Calculated properties

NiP8 (C2/m)
functional: DFT (r2SCAN)
crystal density: 3.14 g/cm3
energy above the convex hull of competing phases: 36 meV per atom
cohesive energy per atom: 3.64 eV atom⁻¹
DOS at EF: 0.01 per eV per atom

KFeTe₂ (I4̄m2)
functional: r²SCAN+rVV10
calculated smallest direct gap: 0.60 eV

K₂MnAsCl (P4/nmm)
functional: r²SCAN+rVV10
total magnetic moment per atom: 0.00 μB/atom

SnCdSe₂ (R3̄m)
functional: PET-OMAD-S (machine-learned potential)
V/N: 24.3 Å³/atom

AgVO3 (R3c)
functional: derived from perturbation theory for the dielectric response (r²SCAN)
largest principal refractive index: 2.85
maximum principal-axis Born charge Z* for V: 7.02 e

KPaOF4 (P-1)
functional: DFT (r2SCAN)
crystal density: 4.91 g/cm3
energy above the convex hull of competing phases: 31 meV per atom
cohesive energy per atom: 5.72 eV atom⁻¹

La3IrIn (Pm-3m)
functional: DFT (PBE)
V/N: 35.2 Å³/atom

Au₂AgSn (P6̄m2)
functional: MACE-MPA-0 (machine-learned potential)
lowest zone-center optical phonon frequency (negative if imaginary): 63.92 1/cm

MoSTe (R3m), nanosheet, 1 layer
functional: DFT-LDA
cleaving energy: 0.33 J/m2

La₃MgC (Pm3̄m)
functional: r²SCAN+rVV10
crystal density: 5.10 g/cm3
energy above the convex hull of competing phases: 54 meV per atom
cohesive energy per atom: 4.57 eV atom⁻¹
DOS at EF: 1.32 per eV per atom

Ti₂AlN (P6₃/mmc)
functional: DFT (PBEsol)
crystal density: 4.411 g/cm3
nearest-neighbor distance averaged over all atoms: 2.250 Å
a-axis lattice constant: 2.965 Å
c lattice constant: 13.53 Å
average distance from the N site to its 6 nearest neighbors: 2.062 Å
measured: density = 4.3 g/cm³ (hexagonal H phase, calculated from lattice parameters), a = 2.99, c = 13.61 Å

InGaAlP₃ (P3m1), (112̄0) surface plane, 5.9 Å film
functional: DFT-LDA
calculated minimum vertical band gap: 0.614 eV